Computed values

With SCAN+rVV10, we obtain for ScAl3O6 [P-6m2] a unit cell volume (10 atoms) of 100.4 Å³.
Calculations on CuAu-ordered Ga2PAs with SevenNet-0 (machine-learned potential) yield a unit cell volume (4 atoms) of 88.57 Å³.
Calculations on Cs5Na3Se4 [R3] with DFT (PBE) yield a unit cell volume (hexagonal axes, 36 atoms) of 1557 Å³.
With DFT (PBE), we obtain for Cd1 S4 Zn3 [P-43m] a unit cell volume (8 atoms) of 171.9 Å³.